Calculated properties

compound, space group, method, result
C15H11NOS2, P-1, r2SCAN+rVV10 shifted to the HSE06 gap, "n (λ = 589 nm, E at 44° to c) 1.67; 589 nm refractive index along an indicatrix axis inclined at 23° to a 2.03; refractive index at 589 nm in a direction 33° from the b axis 2.36"
Cr2(CN2)3, R-3c, r2SCAN shifted to the HSE06 gap, ordinary refractive index at 589 nm 2.09; refractive index for 589 nm light polarised parallel to the c-axis 3.47
Cs4AgBr2Cl, P2/m, r2SCAN+rVV10 shifted to the HSE06 gap, "589 nm refractive index along an indicatrix axis inclined at 16° to a 1.91; n (λ = 589 nm, E at 35° to c) 1.92; real part of the refractive index for E ∥ b at 589 nm 2.00"
Ba2V2O7, P-1, r2SCAN shifted to the HSE06 gap, "n (λ = 589 nm, E at 20° to c) 1.97; 589 nm refractive index along an indicatrix axis inclined at 58° to a 2.01; refractive index at 589 nm in a direction 32° from the b axis 2.04"
Ba2Ti5O9, Pmm2, r2SCAN+U shifted to the HSE06 gap, refractive index at 589 nm for light polarized along a 2.15; real part of the refractive index for E ∥ b at 589 nm 1.55; refractive index for 589 nm light polarised parallel to the c-axis 2.42
BaIn2O4, P21/m, r2SCAN shifted to the HSE06 gap, real part of the refractive index for E ∥ b at 589 nm 1.95; refractive index at 589 nm normal to the ab plane 1.97; refractive index at 589 nm for light polarized along a 1.98
VO(SeO4), C2/c, r2SCAN shifted to the HSE06 gap, real part of the refractive index for E ∥ b at 589 nm 1.94; refractive index along a* (λ = 589 nm) 1.95; refractive index for 589 nm light polarised parallel to the c-axis 2.50
Rb2UI4F2, C2/m, r2SCAN+U shifted to the HSE06 gap, "n (λ = 589 nm, E at 43° to c) 1.71; 589 nm refractive index along an indicatrix axis inclined at 42° to a 1.83; real part of the refractive index for E ∥ b at 589 nm 1.85"
CaPdP2O7, Imma, r2SCAN shifted to the HSE06 gap, refractive index at 589 nm for light polarized along a 1.78; real part of the refractive index for E ∥ b at 589 nm 1.84; refractive index for 589 nm light polarised parallel to the c-axis 1.88
Y2PoS2, P-3m1, r2SCAN+rVV10 shifted to the HSE06 gap, ordinary refractive index at 589 nm 3.00; refractive index for 589 nm light polarised parallel to the c-axis 2.96
RbKPbS2, C2/m, r2SCAN+rVV10 shifted to the HSE06 gap, "n (λ = 589 nm, E at 13° to c) 2.11; 589 nm refractive index along an indicatrix axis inclined at 26° to a 2.26; real part of the refractive index for E ∥ b at 589 nm 2.46"
CaGa2S4, P2_1/c, r2SCAN shifted to the HSE06 gap, "n (λ = 589 nm, E at 53° to c) 2.29; real part of the refractive index for E ∥ b at 589 nm 2.29; 589 nm refractive index along an indicatrix axis inclined at 34° to a 2.34"
Ba8ZrTi7O24, I4mm, r2SCAN shifted to the HSE06 gap, ordinary refractive index at 589 nm 2.30; refractive index for 589 nm light polarised parallel to the c-axis 2.25
Ag2FeGeSe4, Pmn2_1, r2SCAN shifted to the HSE06 gap, refractive index at 589 nm for light polarized along a 3.31; real part of the refractive index for E ∥ b at 589 nm 3.34; refractive index for 589 nm light polarised parallel to the c-axis 3.05
C4H6O2N2, Pc, r2SCAN+rVV10 shifted to the HSE06 gap, "real part of the refractive index for E ∥ b at 589 nm 1.55; n (λ = 589 nm, E at 11° to c) 1.55; 589 nm refractive index along an indicatrix axis inclined at 46° to a 1.74"
NaSrP3O9, P-1, r2SCAN shifted to the HSE06 gap, "589 nm refractive index along an indicatrix axis inclined at 33° to a 1.57; n (λ = 589 nm, E at 39° to c) 1.58; refractive index at 589 nm in a direction 39° from the b axis 1.59"
Ba4CdRu3O12, C2/m, r2SCAN shifted to the HSE06 gap, real part of the refractive index for E ∥ b at 589 nm 2.45; 589 nm refractive index along an indicatrix axis inclined at 3° to a 2.45; refractive index n for 589 nm light polarised almost normal to the a–b plane 3.72
In2CrTeO8, Cmmm, r2SCAN shifted to the HSE06 gap, refractive index at 589 nm for light polarized along a 2.35; real part of the refractive index for E ∥ b at 589 nm 1.97; refractive index for 589 nm light polarised parallel to the c-axis 2.19
NbOI2Cl, C2, r2SCAN+rVV10 shifted to the HSE06 gap, "real part of the refractive index for E ∥ b at 589 nm 2.99; n (λ = 589 nm, E at 48° to c) 3.04; 589 nm refractive index along an indicatrix axis inclined at 20° to a 3.53"
Cs3(HSeO4)(SeO4), P2_1/m, r2SCAN shifted to the HSE06 gap, refractive index along a* (λ = 589 nm) 1.61; real part of the refractive index for E ∥ b at 589 nm 1.64; refractive index for 589 nm light polarised parallel to the c-axis 1.66
BaNpNbO6, P-31c, r2SCAN shifted to the HSE06 gap, ordinary refractive index at 589 nm 2.13; refractive index for 589 nm light polarised parallel to the c-axis 1.87
Sc3SeI4Cl3, P3m1, r2SCAN+rVV10 shifted to the HSE06 gap, ordinary refractive index at 589 nm 2.36; refractive index for 589 nm light polarised parallel to the c-axis 2.19
ScGe2TaO8, I-4m2, r2SCAN shifted to the HSE06 gap, ordinary refractive index at 589 nm 1.99; refractive index for 589 nm light polarised parallel to the c-axis 2.09
Sc3OCl7, P3m1, r2SCAN+rVV10 shifted to the HSE06 gap, ordinary refractive index at 589 nm 1.93; refractive index for 589 nm light polarised parallel to the c-axis 1.85